SrThN2 (space group #166)
functional: DFT (r2SCAN)
theoretical VBM–CBM gap: 1.23 eV

DyPd2Bi (space group #225), compare: mixture
functional: RPBE against the same mixture
RPBE formation energy with respect to the mixture of competing phases: 74 meV per atom